First-principles data

When L12 RhMn3 is calculated with r²SCAN, the L* (CIELAB colour) is 81, the CIELAB a* is -1, the CIE 1976 b* coordinate is 2 and the CIE 1976 a,b chroma is 2.
When ZnInSn2 (space group P4/mmm) is calculated with r²SCAN, the L* (CIELAB colour) is 95, the CIELAB a* is 0.00, the CIE 1976 b* coordinate is 0.00 and the CIE 1976 a,b chroma is 0.00.
We ran r²SCAN on rhombohedral Y8C3OSe3 (space group No. 166) and found that its L* (CIELAB colour) is 64, its CIELAB a* is -3, its CIE 1976 b* coordinate is 6 and its CIE 1976 a,b chroma is 7.
When hexagonal LaBaS2 (space group No. 194) is calculated with r2SCAN+rVV10, the L* (CIELAB colour) is 37, the CIELAB a* is 1, the CIE 1976 b* coordinate is 2 and the CIE 1976 a,b chroma is 2.
When BaPtAl4Ge2 (space group R-3m) is calculated with r²SCAN, the L* (CIELAB colour) is 74, the CIELAB a* is 0.00, the CIE 1976 b* coordinate is 4 and the CIE 1976 a,b chroma is 4.
We ran r²SCAN on orthorhombic ZnAg7Mg2Sb2 (space group No. 65) and found that its L* (CIELAB colour) is 80, its CIELAB a* is 2, its CIE 1976 b* coordinate is 5 and its CIE 1976 a,b chroma is 5.
We ran r²SCAN on orthorhombic GaIrNb2 (space group No. 47) and found that its L* (CIELAB colour) is 77, its CIELAB a* is 0.00, its CIE 1976 b* coordinate is -2 and its CIE 1976 a,b chroma is 2.
We ran r²SCAN on trigonal Mo4Ta5 (space group No. 164) and found that its L* (CIELAB colour) is 79, its CIELAB a* is 0.00, its CIE 1976 b* coordinate is 1 and its CIE 1976 a,b chroma is 1.
When rhombohedral RhY8Ge3Te4 (space group No. 166) is calculated with r2SCAN+rVV10, the L* (CIELAB colour) is 67, the CIELAB a* is 5, the CIE 1976 b* coordinate is 0.00 and the CIE 1976 a,b chroma is 5.
We ran r²SCAN on monoclinic Ga2Ni4Y2Ba (space group No. 12) and found that its L* (CIELAB colour) is 78, its CIELAB a* is 0.00, its CIE 1976 b* coordinate is 2 and its CIE 1976 a,b chroma is 2.
When Ca3Ru4Ga4 (space group I-43m) is calculated with r²SCAN, the L* (CIELAB colour) is 78, the CIELAB a* is 3, the CIE 1976 b* coordinate is 15 and the CIE 1976 a,b chroma is 15.
When Sc2Ru5GaSi2 (space group P4/mbm) is calculated with r²SCAN, the L* (CIELAB colour) is 73, the CIELAB a* is 0.00, the CIE 1976 b* coordinate is -2 and the CIE 1976 a,b chroma is 2.
When monoclinic SnAu3Sb (space group No. 11) is calculated with r2SCAN+rVV10, the L* (CIELAB colour) is 78, the CIELAB a* is 2, the CIE 1976 b* coordinate is -2 and the CIE 1976 a,b chroma is 3.
We ran r²SCAN on tetragonal AuPt6Fe (space group No. 123) and found that its L* (CIELAB colour) is 88, its CIELAB a* is 0.00, its CIE 1976 b* coordinate is 3 and its CIE 1976 a,b chroma is 3.
We ran r²SCAN on monoclinic Y6As3P2S (space group No. 12) and found that its L* (CIELAB colour) is 65, its CIELAB a* is -1, its CIE 1976 b* coordinate is 1 and its CIE 1976 a,b chroma is 1.
When tetragonal Pu2KF6 (space group No. 139) is calculated with r2SCAN+U, the L* (CIELAB colour) is 35, the CIELAB a* is -8, the CIE 1976 b* coordinate is 1 and the CIE 1976 a,b chroma is 8.
We ran r²SCAN on hexagonal Cu9Mg2Sm (space group No. 194) and found that its L* (CIELAB colour) is 85, its CIELAB a* is 6, its CIE 1976 b* coordinate is 6 and its CIE 1976 a,b chroma is 9.
When cubic HfAg3Te4 (space group No. 215) is calculated with r2SCAN+rVV10, the L* (CIELAB colour) is 54, the CIELAB a* is 0.00, the CIE 1976 b* coordinate is -16 and the CIE 1976 a,b chroma is 16.
When TaWB2 (space group Pmc21) is calculated with r²SCAN, the L* (CIELAB colour) is 76, the CIELAB a* is 3, the CIE 1976 b* coordinate is 3 and the CIE 1976 a,b chroma is 4.
We ran r2SCAN+rVV10 on NaCl-type plutonium monobismuthide and found that its L* (CIELAB colour) is 66, its CIELAB a* is 7, its CIE 1976 b* coordinate is 2 and its CIE 1976 a,b chroma is 8.
We ran r²SCAN on tetragonal Zr5Si2Bi (space group No. 140) and found that its L* (CIELAB colour) is 73, its CIELAB a* is -1, its CIE 1976 b* coordinate is 3 and its CIE 1976 a,b chroma is 3.
We ran r²SCAN on orthorhombic Pt2Nb (space group No. 71) and found that its L* (CIELAB colour) is 78, its CIELAB a* is 2, its CIE 1976 b* coordinate is -1 and its CIE 1976 a,b chroma is 2.
When orthorhombic Ga8Ni3Ca3 (space group No. 71) is calculated with r²SCAN, the L* (CIELAB colour) is 78, the CIELAB a* is 0.00, the CIE 1976 b* coordinate is 4 and the CIE 1976 a,b chroma is 4.
When Ca2Ni4AlP3 (space group P-4m2) is calculated with r²SCAN, the L* (CIELAB colour) is 73, the CIELAB a* is 2, the CIE 1976 b* coordinate is 11 and the CIE 1976 a,b chroma is 11.